Compound & System & Theory & Remark & Transition level above valence band (+1/0) [eV] & Transition level below conduction band (+1/0) [eV] \\
\hline
FeOCl-type titanium nitride iodide & $\mathrm{S_{N}}$ defect & r2SCAN+rVV10 with HSE06 band edges & further charges may be stable & 0.54 & 0.01 \\